The (001) surface of Ge3Se2S in C2/m (ending in half a plane of Ge over SeS2 and, on the other side, ending in half a plane of Ge over Ge) was studied in r2SCAN, where its isotropic part of the mean tensile surface stress equals 0.2 N/m.